DFT (r2SCAN) gives BaNi$_{2}$Zn in R-3m a nearest neighbours (Ni–Zn) of 2.44 Å and a nearest neighbours (Ba–Ni) of 2.92 Å.
r2SCAN+rVV10 gives CaIn$_{2}$Bi in P4/nmm a volume of 30 Å³/atom.
PET-MAD-S 1.6 (machine-learned potential) predicts that MgCu$_{2}$WN$_{4}$ in I-42m has a shear modulus (Hill average) of 44.01 GPa, a Young's modulus (Hill average) of 119.9 GPa, an elastic constant C11 of 203.5 GPa, an elastic constant C12 of 131.2 GPa, an elastic constant C13 of 126.7 GPa and an elastic constant C33 of 151.9 GPa.
r2SCAN+rVV10 gives C24H24BN in I-42m an energy above hull of 188 meV/atom, a cohesive energy of 5.07 eV/atom and a density of 1.15 g/cm³.
hybrid DFT (HSE06) gives NbSb$_{3}$(PO$_{4}$)$_{6}$ in R3 an electronic permittivity of 3.02, a refractive index of 1.74, a birefringence of 0.025, a reflectance below the gap of 0.073 and an electronic polarisability of 45.3 Å³ per formula unit.
r2SCAN+U+rVV10 shifted to the HSE06 gap predicts that CsSrTiI6 in P1 has a refractive index at 589 nm (at 23° from a) of 2.12, a refractive index at 589 nm (at 58° from b) of 2.16 and a refractive index at 589 nm (at 33° from b) of 2.20.
r2SCAN+SOC gives TiAl in Pmma an orbital moments (spins along a, Ti) of -0.007 μB.
DFT (r2SCAN) gives LaIrC in P4$_{2}$/mmc a states at the Fermi level per eV per atom of its element (La 5d) of 0.30, a states at the Fermi level per eV per atom of its element (La 4f) of 0.043, a states at the Fermi level per eV per atom of its element (Ir 5d) of 0.42 and a states at the Fermi level per eV per atom of its element (C 2p) of 0.20.
MACE-MPA-0 (machine-learned potential) gives a (11-20) slab of Y$_{4}$ZnC$_{2}$Bi in P-6m2 (9.1-Å-thick slab) a surface energy of 0.9 J/m2.
r2SCAN+U predicts that orthorhombic CrVO4 in Cmcm (at 600 K) has a frequency below which heat is carried (50%) of 101 cm-1 and a frequency below which heat is carried (90%) of 261 cm-1.
HSE06+SOC predicts that negative charge carriers (e⁻) in CdBeSe$_{2}$ in Pna2$_{1}$ has a Seebeck coefficient at 900 K (doping 1e+18 per cm³) of -429 μV/K, a Seebeck coefficient at 900 K (doping 1e+19 per cm³) of -238 μV/K and a Seebeck coefficient at 900 K (doping 1e+20 per cm³) of -88 μV/K.
r2SCAN+U, at the ground state's structure gives Y$_{2}$SiO$_{4}$(CO$_{3}$) in P-1 an estimated depth of Ce³⁺'s 5d level below the conduction band of 1.21 eV.
B3LYP gives Pb$_{7}$BeTi$_{8}$O$_{24}$ in Pm a calculated band gap of 3.9 eV.
DFT (r2SCAN) predicts that RbMg(CO$_{3}$)F in P-62m has an electron Frohlich coupling of 3.76, an electron polaron binding of 185 meV, an electron polaron mass of 1.3 m_e, a hole Frohlich coupling of 9.79 and a mean longitudinal polar phonon of 46 meV.
DFT (r2SCAN) gives Ti$_{2}$Nb$_{3}$Zn$_{2}$ in C2/m a site moments (Ti) of 0.70 μB.
r2SCAN+rVV10 with HSE06 band edges gives substitutional oxygen on the sulfur site in CdS in P6$_{3}$mc (Wyckoff position 2b at (1/3, 2/3, 0.44), growth conditions that minimize the defect formation energy) a formation energy with Fermi level at valence band top (charge +2) of 1.25 eV, a formation energy with Fermi level at valence band top (charge 0) of 0.51 eV and a formation energy with Fermi level at valence band top (charge -1) of 3.41 eV.
DFT (r2SCAN) predicts that a (10-10) slab of MnSn in P6/mmm (a half layer of MnSn termination above Sn) has a mean surface energy of 0.98 J/m² and a mean tensile surface stress averaged over directions of 0.5 N/m.
DFT (r2SCAN) predicts that RbPd$_{5}$Sb$_{3}$ in Cmcm has a volume of 22 Å³/atom.
DFT (PBEsol) predicts that Zr$_{5}$Al$_{3}$ in I4/mcm (-2.25% uniaxial strain parallel to [001]) (remark: doubtful: the average over energy may be far from the value at the Fermi level itself, and can even change the other way) has a density of states within about 0.4 eV of the Fermi level of 1.099 states/eV per atom.
DFT (r2SCAN) predicts that ordered LaMg$_{0.25}$Zn$_{0.75}$ in Pmmm has a nearest neighbours (La–Zn) of 3.19 Å and a nearest neighbours (La–Mg) of 3.29 Å.
WC predicts that LaAuOS in Cmme has a formation energy of -2.1 eV/atom.
HSE06 with r2SCAN's spin-orbit shift gives BiTeBr on WSe2 (remark: unreliable, as it has next to no gap) a calculated lower sheet's gap of 1.72 eV.
DFT (r2SCAN) predicts that NaBi(SO$_{4}$)$_{2}$ in P2$_{1}$/m has a mean Bader basin volume (Na) of 8.6 Å³, a mean Bader basin volume (Bi) of 16.9 Å³, a mean Bader basin volume (S) of 3.5 Å³ and a mean Bader basin volume (O) of 15.8 Å³.
the study of a defect (r2SCAN, against HSE06's band edges) gives substitutional sodium on the strontium site in Sr$_{2}$BeN$_{2}$ in I4/mmm a defect's formation energy in mid-gap, under the growth that favours it of 1.56 eV.
PBEsol+SOC gives SrPdSn$_{3}$ in I4mm a plasma energy (a) of 4.7 eV and a plasma energy (c) of 3.8 eV.
HSEsol predicts that Ti$_{5}$Nb$_{2}$O$_{14}$ in Cmmm has a calculated least direct gap of 0.70 eV, a density of 4.84 g/cm³ and an energy above competing phases of 24 meV/atom.
DFT (r2SCAN) gives Ca3Ag4Ga2 in C2/m a mean Bader charge (Ca) of 1.40 e, a mean Bader charge (Ag) of -0.86 e and a mean Bader charge (Ga) of -0.38 e.
DFT (r2SCAN) gives LuPaTc$_{2}$ in Fm-3m a magnetic moment of 0.0 μB/atom.
DFT (r2SCAN) predicts that NdMgNi$_{4}$H$_{4}$ in Pmn2$_{1}$ (remark: metallic, and in good metals electrons carry most of the heat) has a bulk over shear modulus of 2.29, a longitudinal sound speed of 5.28 km/s, a transverse sound speed of 2.78 km/s, a mean sound speed of 3.11 km/s, a Debye temperature of 429 K and a minimum lattice thermal conductivity of 1.3 W/(m K).
r2SCAN with HSE06 band edges gives a copper vacancy defect in AgCuGa$_{2}$Se$_{4}$ in I-4 (in the growth limit that most favours this defect) a formation energy with Fermi level in mid gap of -0.22 eV.
DFT (r2SCAN) gives TiNi$_{2}$Zn in P4/mmm a colour CIELAB (L*) of 75, a colour CIELAB (a*) of -2, a colour CIELAB (b*) of 0.00 and a colour CIELAB (C*) of 2.
r2SCAN+rVV10 gives UCu2K2Te4 in C2/m a nearest neighbours (Cu–Te) of 2.62 Å, a nearest neighbours (U–Te) of 3.05 Å and a nearest neighbours (K–Te) of 3.47 Å.